compound, symmetry, functional, result
Ba2Zn3InGe4, P-4m2, DFT-r2SCAN, interband contribution to ε2 at 3 eV 19; interband contribution to ε2 at 5 eV 6.5
In₂ScBa, P4/mmm, DFT-r2SCAN, interband contribution to ε2 at 3 eV 11; interband contribution to ε2 at 5 eV 6.5
Zr4Ni3Pd, Pmm2, DFT-r2SCAN, interband contribution to ε2 at 0.5 eV 67; interband contribution to ε2 at 0.75 eV 56; interband contribution to ε2 at 1 eV 44; interband contribution to ε2 at 1.25 eV 34; interband contribution to ε2 at 1.5 eV 25; interband contribution to ε2 at 2 eV 19
NpAuN, P4/nmm, DFT-r2SCAN, interband contribution to ε2 at 3 eV 10; interband contribution to ε2 at 5 eV 8.9
Sn₆As₂Te₃Se, C2/m, r2SCAN+rVV10, interband contribution to ε2 at 3 eV 16; interband contribution to ε2 at 5 eV 3.1
In₃Au₂PtY₃, P-62m, DFT-r2SCAN, interband contribution to ε2 at 3 eV 14; interband contribution to ε2 at 5 eV 7.2
TcZnBa₂O₆, Fm-3m, DFT-r2SCAN, interband contribution to ε2 at 3 eV 7.5; interband contribution to ε2 at 5 eV 0.86
Ta₂InTe₄, Imm2, r2SCAN+rVV10, interband contribution to ε2 at 3 eV 10; interband contribution to ε2 at 5 eV 12
AlGa₁₂Zn₇, R-3, DFT-r2SCAN, interband contribution to ε2 at 3 eV 9.1; interband contribution to ε2 at 5 eV 2.1
Ba2RhZn3Sn4, P-4m2, DFT-r2SCAN, interband contribution to ε2 at 3 eV 11; interband contribution to ε2 at 5 eV 6.8
AlV₄MgC₂, P-6m2, DFT-r2SCAN, interband contribution to ε2 at 0.5 eV 62; interband contribution to ε2 at 0.75 eV 47; interband contribution to ε2 at 1 eV 35; interband contribution to ε2 at 1.25 eV 23; interband contribution to ε2 at 1.5 eV 16; interband contribution to ε2 at 2 eV 18
Bi₂Pd, I4/mmm, r2SCAN+rVV10, interband contribution to ε2 at 3 eV 14; interband contribution to ε2 at 5 eV 9.6
Cu4AgZn2, Immm, DFT-r2SCAN, interband contribution to ε2 at 0.5 eV 79; interband contribution to ε2 at 0.75 eV 51; interband contribution to ε2 at 1 eV 27; interband contribution to ε2 at 1.25 eV 15; interband contribution to ε2 at 1.5 eV 9.3; interband contribution to ε2 at 2 eV 8.5
Hf₂CN, P4/mmm, DFT-r2SCAN, interband contribution to ε2 at 0.5 eV 18; interband contribution to ε2 at 0.75 eV 16; interband contribution to ε2 at 1 eV 14; interband contribution to ε2 at 1.25 eV 6.9; interband contribution to ε2 at 1.5 eV 4.5; interband contribution to ε2 at 2 eV 3.3
In₃Ir₂Zr₃, P-62m, DFT-r2SCAN, interband contribution to ε2 at 3 eV 15; interband contribution to ε2 at 5 eV 11
barium titanium selenide, Cmc2₁, r2SCAN+rVV10, interband contribution to ε2 at 3 eV 7.9; interband contribution to ε2 at 5 eV 6.7
GaAg₃Mg₂, P2/m, DFT-r2SCAN, interband contribution to ε2 at 3 eV 8.6; interband contribution to ε2 at 5 eV 2.0
Fe₄MnTi₃, P4/mmm, DFT-r2SCAN, interband contribution to ε2 at 3 eV 20; interband contribution to ε2 at 5 eV 7.7
BeScB₄, Pbam, DFT-r2SCAN, interband contribution to ε2 at 0.5 eV 38; interband contribution to ε2 at 0.75 eV 35; interband contribution to ε2 at 1 eV 26; interband contribution to ε2 at 1.25 eV 16; interband contribution to ε2 at 1.5 eV 12; interband contribution to ε2 at 2 eV 9.1
Mg3Pd, Cmcm, DFT-r2SCAN, interband contribution to ε2 at 3 eV 3.5; interband contribution to ε2 at 5 eV 2.3
CuAsSe, P-3m1, DFT-r2SCAN, interband contribution to ε2 at 0.5 eV 31; interband contribution to ε2 at 0.75 eV 17; interband contribution to ε2 at 1 eV 13; interband contribution to ε2 at 1.25 eV 10; interband contribution to ε2 at 1.5 eV 9.3; interband contribution to ε2 at 2 eV 9.3
Al₁₅Mg₂Ba₂, R-3m, DFT-r2SCAN, interband contribution to ε2 at 0.5 eV 197; interband contribution to ε2 at 0.75 eV 105; interband contribution to ε2 at 1 eV 75; interband contribution to ε2 at 1.25 eV 53; interband contribution to ε2 at 1.5 eV 42; interband contribution to ε2 at 2 eV 27
LaHgGe, C2/m, DFT-r2SCAN, interband contribution to ε2 at 3 eV 16; interband contribution to ε2 at 5 eV 9.0
Rh2NbIn, P4/mmm, DFT-r2SCAN, interband contribution to ε2 at 3 eV 14; interband contribution to ε2 at 5 eV 11